Simulation summary

[r2SCAN] Sc2Co5AlB2 (No. 127): quadrupole coupling size (Al) = 3.89 MHz, highest NQR line (Al) = 1.17 MHz, field gradient Vzz (B) = 0.18 ×10²¹ V/m², field gradient's asymmetry (B) = 0.35, quadrupole coupling size (B) = 0.180 MHz, highest NQR line (B) = 0.092 MHz
[r2SCAN] Sr2Au4Ge3Sb (No. 115): quadrupole coupling size (Sb) = 139 MHz, highest NQR line (Sb) = 41.6 MHz
[r2SCAN] grossular garnet Ca3Al2Si3O12: quadrupole coupling size (O) = 4.41 MHz, highest NQR line (O) = 1.29 MHz
[r2SCAN] V3Co2Ga2 (No. 166): quadrupole coupling size (Ga) = 14.0 MHz, highest NQR line (Ga) = 7.00 MHz
[r²SCAN+rVV10] LaGaSe2 (No. 5): quadrupole coupling size (Ga) = 31.6 MHz, highest NQR line (Ga) = 16.3 MHz
[r2SCAN] Ti2Ni3Cu2 (No. 12): quadrupole coupling size (Cu) = 6.21 MHz, highest NQR line (Cu) = 3.37 MHz
[r2SCAN] Ba2SrGe2 (No. 127): quadrupole coupling size (Sr) = 58.2 MHz, highest NQR line (Sr) = 9.70 MHz, field gradient Vzz (Ge) = 4.10 ×10²¹ V/m², field gradient's asymmetry (Ge) = 0.83, quadrupole coupling size (Ge) = 19.4 MHz, highest NQR line (Ge) = 3.05 MHz
[r2SCAN] SrCaZn4 (Imm2): quadrupole coupling size (Ca) = 0.839 MHz, highest NQR line (Ca) = 0.179 MHz
[r2SCAN] NbV4Ni4P4 (No. 87): quadrupole coupling size (V) = 2.35 MHz, highest NQR line (V) = 0.503 MHz, field gradient Vzz (Ni) = -2.39 ×10²¹ V/m², field gradient's asymmetry (Ni) = 0.55, quadrupole coupling size (Ni) = 9.38 MHz, highest NQR line (Ni) = 4.92 MHz
[r²SCAN+rVV10] PdC10N2H8I2Cl2 (No. 2): quadrupole coupling size (I) = 1929 MHz, highest NQR line (I) = 578 MHz, field gradient Vzz (Cl) = 17.3 ×10²¹ V/m², field gradient's asymmetry (Cl) = 0.11, quadrupole coupling size (Cl) = 34.2 MHz, highest NQR line (Cl) = 17.2 MHz
[r2SCAN] LaIr2GaSi (No. 129): quadrupole coupling size (Ga) = 14.7 MHz, highest NQR line (Ga) = 7.33 MHz, field gradient Vzz (Si) = -1.84 ×10²¹ V/m², field gradient's asymmetry (Si) = 0.00
[r2SCAN] BaLaPt8B2 (No. 191): quadrupole coupling size (La) = 92.8 MHz, highest NQR line (La) = 19.9 MHz, field gradient's asymmetry (B) = 0.00
[r2SCAN] NbV2Mo6 (No. 2): quadrupole coupling size (V) = 0.490 MHz, highest NQR line (V) = 0.103 MHz
[r²SCAN+rVV10] CsRbB2Cl8 (No. 147): quadrupole coupling size (Rb) = 2.30 MHz, highest NQR line (Rb) = 1.15 MHz, field gradient Vzz (B) = -0.086 ×10²¹ V/m², field gradient's asymmetry (B) = 0.00, quadrupole coupling size (B) = 0.084 MHz, highest NQR line (B) = 0.042 MHz
[r²SCAN+rVV10] C28H28N2NiO2S4 (P-1): quadrupole coupling size (Ni) = 10.3 MHz, highest NQR line (Ni) = 5.33 MHz, field gradient Vzz (O) = 16.0 ×10²¹ V/m², field gradient's asymmetry (O) = 0.43, quadrupole coupling size (O) = 9.89 MHz, highest NQR line (O) = 2.87 MHz
[r2SCAN] MoPt6Ga (No. 123): quadrupole coupling size (Ga) = 0.860 MHz, highest NQR line (Ga) = 0.430 MHz